First-principles data

[DFT (r2SCAN)] Mg4N2S in Cmcm: electron effective mass = 0.23 electron masses
[DFT (r2SCAN)] thulium platinum antimonide TmPtSb in F-43m, #216: electron effective mass = 0.06 electron masses
[mBEEF] C2RbS6Sc in R-3, #148 (remark: doubtful): electron effective mass = 0.88 electron masses
[r²SCAN+rVV10] HfSe4Te in P2/m, #10: electron effective mass = 0.24 electron masses
[DFT (PBEsol)] Al2BCu4InS8 in C2, #5: electron effective mass = 0.20 electron masses
[DFT (r2SCAN)] rubidium ruthenium hydride Rb3RuH7 in Fmm2, #42: electron effective mass = 0.87 electron masses
[r²SCAN+rVV10] Cs2SbAs in Imm2: electron effective mass = 0.27 electron masses
[DFT (r2SCAN)] Ag2O7P2 in C2/m, #12: electron effective mass = 7.40 electron masses
[rev-vdW-DF2] RbSnCl3 in Amm2: electron effective mass = 0.40 electron masses
[DFT (r2SCAN)] lithium zinc indium sulfide LiZn2InS4 in I-42m, #121: electron effective mass = 0.27 electron masses
[rVV10] C6H8B2O4 in P-1, +1.2% biaxial strain in the (010) plane: electron effective mass = 1.58 electron masses
[DFT (r2SCAN)] potassium beryllium phosphide KBe4P3 in P4/mmm, #123: electron effective mass = 0.42 electron masses